First-principles data

According to r²SCAN+U, Mn2Li2OF6 (No. 2) has a unit-cell volume of 235.2 Å³ and a number of formula units Z of 2.
According to r²SCAN+rVV10, PdCs2Br5 (No. 123) has a volume of the unit cell of 579.5 Å³ and a number of formula units Z of 2.
At the DFT (PBEsol) level, HfNbN2 (P4/mmm) shows a conventional cell volume of 43.73 Å³ and a number of atoms in the cell of 4.
At the SevenNet-l3i5 (machine-learned potential) level, Ni3Pt2Co2 (No. 160) shows a volume of the unit cell (hexagonal axes) of 266.5 Å³ and a number of atoms in the cell of 21.
At the PET-OMAD-S (machine-learned potential) level, Ga2AlIn2P4As (No. 8) shows a unit cell volume of 452.7 Å³ and a number of atoms in the cell of 20.
According to r2SCAN meta-GGA, AgIrPr2 (No. 11) has a volume of the unit cell (Z = 2) of 203.3 Å³.
At the DFT (PBE) level, Zn3HgS3Se (No. 156) shows a cell volume of 180.6 Å³ and a number of formula units Z of 1.
At the DFT-LDA level, AgTa3 (No. 223) shows a cell volume V (Z = 2) of 135.4 Å³.
According to r2SCAN meta-GGA, GdI2Br (C2/m) has a volume of the conventional unit cell of 721.6 Å³ and a number of formula units Z of 4.
At the r2SCAN meta-GGA level, SrNa2GeCl6 (No. 146) shows a unit-cell volume (hexagonal axes, Z = 3) of 809.4 Å³.
According to HISS, ScAgZn2 (F-43m) has a volume of the unit cell of 270.7 Å³ and a number of atoms in the cell of 16.
At the r2SCAN meta-GGA level, Ni2RuW (No. 139) shows a unit-cell volume (8 atoms) of 99.88 Å³.
According to PET-MAD-S 1.6 (machine-learned potential), BaSrTi2O6 (P4/mmm) has a volume of the conventional unit cell of 123.3 Å³, a number of atoms in the cell of 10 and a volume per atom of 12.33 Å³.
According to r2SCAN meta-GGA, PdLa (No. 63) has a volume of the conventional unit cell (8 atoms) of 204.9 Å³.
According to DFT (PBEsol), WV2O6 (P42/mnm) has a unit-cell volume (18 atoms) of 184.3 Å³ and a volume per atom of 10.24 Å³.
At the PET-OMat-S (machine-learned potential) level, Ge2BiSbS5 (Cm) shows a cell volume V (Z = 2) of 452.2 Å³.
According to vdW-DF-cx, B2 HfRu (Pm-3m) has a unit cell volume of 33.06 Å³ and a number of atoms in the cell of 2.
At the PET-OMat-S (machine-learned potential) level, Pt2FeCr (No. 51) shows a volume of the conventional unit cell (Z = 2) of 106.5 Å³.
At the r²SCAN+rVV10 level, CdTe (No. 181) shows a cell volume V of 184.9 Å³ and a number of atoms in the cell of 6.
At the r²SCAN+rVV10 level, Re3GeAs6 (I4/mmm) shows a unit-cell volume (40 atoms) of 666.0 Å³ and a volume per atom of 16.65 Å³.
At the optB88-vdW level, c-BN shows a unit cell volume of 47.59 Å³, a number of formula units Z of 4 and a volume per atom of 5.948 Å³.
At the r²SCAN+rVV10 level, PdSO3 (No. 12) shows a volume of the unit cell of 277.8 Å³ and a number of formula units Z of 4.
At the DFT (PBE) level, WVO5 (No. 25) shows a cell volume V (Z = 2) of 180.9 Å³.
At the r2SCAN meta-GGA level, Ra2AcSbO6 (R-3) shows a volume of the conventional unit cell (hexagonal axes) of 519.6 Å³ and a number of formula units Z of 3.
According to DFT (PBE), rutile SnO2 (P42/mnm) has a cell volume V of 77.30 Å³, a number of atoms in the cell of 6 and a volume per atom of 12.88 Å³.
According to DFT (PBEsol), HfFe6Sn6 (P6/mmm) (remark: not the ground state) has a unit cell volume of 211.2 Å³ and a number of atoms in the cell of 13.
According to r2SCAN meta-GGA, WZnSrBaO6 (No. 216) has a unit cell volume (40 atoms) of 519.6 Å³ and a volume per atom of 12.99 Å³.
According to r2SCAN meta-GGA, Al4Y3Si6 (No. 164) has a volume of the unit cell of 257.0 Å³ and a number of atoms in the cell of 13.
At the PET-MAD-S 1.6 (machine-learned potential) level, AlPdZr (No. 74) shows a volume of the unit cell of 203.0 Å³ and a number of atoms in the cell of 12.
At the r2SCAN meta-GGA level, Pt10CdSbSi2 (I4/mmm) shows a unit cell volume (28 atoms) of 446.0 Å³.
According to r²SCAN+rVV10, Cu2SeO6 (No. 2) has a cell volume V (18 atoms) of 204.3 Å³.
At the r2SCAN meta-GGA level, L12 Pd3Ti shows a conventional cell volume (Z = 1) of 59.01 Å³.